{"compound": "Au₂Mg₅", "space_group": "C2/c", "method": "r²SCAN", "electronic density of states N(E_F) with SO coupling [per eV per atom]": 0.31}
{"compound": "Zn₅Pt₆Ge", "space_group": "Immm", "method": "r²SCAN", "electronic density of states N(E_F) with SO coupling [per eV per atom]": 0.27}
{"compound": "WNi12In3", "space_group": "P4/mmm", "method": "r²SCAN", "electronic density of states N(E_F) with SO coupling [per eV per atom]": 0.42}
{"compound": "epsilon-HfH₂", "method": "r²SCAN", "electronic density of states N(E_F) with SO coupling [per eV per atom]": 0.14, "spin-orbit-corrected cohesive energy E_coh [eV/atom]": 4.10}
{"compound": "In₃IrCa₂", "space_group": "P6₃/mmc", "method": "r²SCAN", "electronic density of states N(E_F) with SO coupling [per eV per atom]": 0.43}
{"compound": "Sn₃Rh₉Y₃B₂", "space_group": "P-62m", "method": "r²SCAN", "electronic density of states N(E_F) with SO coupling [per eV per atom]": 0.31}
{"compound": "Sc₄AsTe₃", "space_group": "Cmmm", "method": "r²SCAN", "electronic density of states N(E_F) with SO coupling [per eV per atom]": 0.54}
{"compound": "Nb2WCr", "space_group": "P4/mmm", "method": "r²SCAN", "electronic density of states N(E_F) with SO coupling [per eV per atom]": 0.73, "spin-orbit-corrected cohesive energy E_coh [eV/atom]": 5.84}
{"compound": "Ga₃Ru₄Hf", "space_group": "Pmmm", "method": "r²SCAN", "electronic density of states N(E_F) with SO coupling [per eV per atom]": 0.74}
{"compound": "Na3PTe4", "space_group": "I-43m", "method": "r2SCAN+rVV10", "electronic density of states N(E_F) with SO coupling [per eV per atom]": 0.03}
{"compound": "PaCuTlTe₄", "space_group": "P2₁/m", "method": "r2SCAN+rVV10", "electronic density of states N(E_F) with SO coupling [per eV per atom]": 0.29}
{"compound": "Sn₄PdIr₃Ba₂", "space_group": "P-4m2", "method": "r²SCAN", "electronic density of states N(E_F) with SO coupling [per eV per atom]": 0.69}
{"compound": "AlTiHf₂C", "space_group": "P4/mmm", "method": "r²SCAN", "electronic density of states N(E_F) with SO coupling [per eV per atom]": 0.58, "spin-orbit-corrected cohesive energy E_coh [eV/atom]": 6.17}
{"compound": "PtNi₂", "space_group": "Pnma", "method": "r²SCAN", "electronic density of states N(E_F) with SO coupling [per eV per atom]": 0.71, "spin-orbit-corrected cohesive energy E_coh [eV/atom]": 4.84}
{"compound": "NiY₆Te₂", "space_group": "P-62m", "method": "r2SCAN+rVV10", "electronic density of states N(E_F) with SO coupling [per eV per atom]": 0.69}
{"compound": "RhNiLaSbP", "space_group": "P4/nmm", "method": "r²SCAN", "electronic density of states N(E_F) with SO coupling [per eV per atom]": 0.40}
{"compound": "GaZnSb₂", "space_group": "I-42d", "method": "r2SCAN+rVV10", "electronic density of states N(E_F) with SO coupling [per eV per atom]": 0.49}
{"compound": "Hf2Pt4Zn3", "space_group": "C2/m", "method": "r²SCAN", "electronic density of states N(E_F) with SO coupling [per eV per atom]": 0.29, "spin-orbit-corrected cohesive energy E_coh [eV/atom]": 4.95}
{"compound": "Hf4CN2", "space_group": "C2/m", "method": "r²SCAN", "electronic density of states N(E_F) with SO coupling [per eV per atom]": 0.25, "spin-orbit-corrected cohesive energy E_coh [eV/atom]": 7.27}
{"compound": "CoSbAs", "space_group": "Pmn2₁", "method": "r²SCAN", "electronic density of states N(E_F) with SO coupling [per eV per atom]": 0.28}
{"compound": "Au₄Pt₂Ba₃", "space_group": "C2/m", "method": "r²SCAN", "electronic density of states N(E_F) with SO coupling [per eV per atom]": 0.34}
{"compound": "Rh₃Te₈", "space_group": "R-3", "method": "r2SCAN+rVV10", "electronic density of states N(E_F) with SO coupling [per eV per atom]": 0.31}
{"compound": "AuAgSc₂", "space_group": "Fm-3m", "method": "r²SCAN", "electronic density of states N(E_F) with SO coupling [per eV per atom]": 0.62}
{"compound": "Au2RhIn", "space_group": "I-4m2", "method": "r²SCAN", "electronic density of states N(E_F) with SO coupling [per eV per atom]": 0.31}